DFT results

1. RbSrBi (P4/nmm): r2SCAN unit cell volume 288.8 Å³, number of atoms in the cell 6
2. InAl3PSb3 (R3m): LDA conventional cell volume (hexagonal axes) 667.0 Å³, number of formula units Z 3, volume per atom 27.79 Å³
3. Zr8CN2 (C2/m): r2SCAN unit cell volume 396.2 Å³, number of formula units Z 2
4. BiIn2Te3 (Immm): r²SCAN+rVV10 conventional cell volume 379.3 Å³, number of atoms in the cell 12, volume per atom 31.61 Å³
5. Sr2ScBiO6 (R-3): PBEsol volume of the unit cell (hexagonal axes, Z = 3) 411.1 Å³
6. KAg2PS4 (I-42m): optB88-vdW cell volume V (Z = 2) 363.5 Å³
7. UCoSb (F-43m): LDA (remark: doubtful: the cell isn't fully relaxed) unit cell volume 233.8 Å³, number of atoms in the cell 12
8. BaCuSi (P213): r2SCAN unit cell volume 289.7 Å³, number of atoms in the cell 12
9. ordered Ta0.25Nb0.75C (Pm-3m): PET-OMAD-S (machine-learned potential) conventional cell volume 88.04 Å³, number of atoms in the cell 8, volume per atom 11.00 Å³
10. TmNiSi2 (Cmcm): PBE cell volume (Z = 4) 254.9 Å³
11. CuZrF6 (I4/m): rev-vdW-DF2 volume of the unit cell (Z = 2) 250.8 Å³
12. Ti2MoGeSi5 (C2): OFR2 unit cell volume (Z = 2) 250.9 Å³, volume per atom 13.94 Å³
13. GdZnPO (R-3m): r²SCAN+rVV10 cell volume V (hexagonal axes) 399.6 Å³, number of atoms in the cell 24, volume per atom 16.65 Å³
14. elpasolite Cs2AgBiBr6: MS2 volume of the unit cell 1448 Å³, number of formula units Z 4
15. Na2La2Se3S (Cm): mBEEF volume of the unit cell 441.4 Å³, number of formula units Z 2
16. NaYTe4O10 (P42/nbc): r2SCAN cell volume V (Z = 4) 1080 Å³, volume per atom 16.88 Å³
17. Mg26HgSe27 (Fm-3m): r²SCANh unit cell volume (Z = 4) 4439 Å³, volume per atom 20.55 Å³
18. Sc2HfZn (P4/mmm): HSE06 volume of the unit cell 85.26 Å³, number of formula units Z 1, volume per atom 21.31 Å³
19. CuAu-ordered InGaSb2 (P-4m2): PBE unit cell volume 132.2 Å³, number of formula units Z 1, volume per atom 33.04 Å³
20. LaSi2TaO8 (I-4m2): PBE conventional cell volume (24 atoms) 291.9 Å³, volume per atom 12.16 Å³
21. NiV11O18 (P1): r2SCAN unit cell volume (Z = 1) 297.6 Å³
22. Cu3MnCr8Se16 (R3m): r2SCAN cell volume (hexagonal axes) 1709 Å³, number of atoms in the cell 84, volume per atom 20.34 Å³
23. CaYRh2 (Fm-3m): PBEsol volume of the conventional unit cell (Z = 4) 304.5 Å³
24. Sb2Te2Se3 (C2/m): SevenNet-l3i5+D3(BJ) (machine-learned potential) (remark: doubtful: it relaxed to a cell whose proportions differ from the given one's by over 8%) unit cell volume 417.6 Å³, number of formula units Z 2